{"formula": "Bi2InSe4Cl", "sg": "C2/m, No. 12", "xc": "r²SCAN+rVV10", "E above hull [meV atom⁻¹]": 3, "E_coh [eV atom⁻¹]": 3.15, "crystallographic density Dx [g/cm^3]": 7.02, "spin-orbit-corrected formation energy per atom [eV atom⁻¹]": -0.595}
{"formula": "Ag3TeF7", "sg": "Cmc2_1, No. 36", "xc": "r²SCAN", "E above hull [meV atom⁻¹]": 61, "E_coh [eV atom⁻¹]": 3.16, "crystallographic density Dx [g/cm^3]": 5.39, "spin-orbit-corrected formation energy per atom [eV atom⁻¹]": -1.599}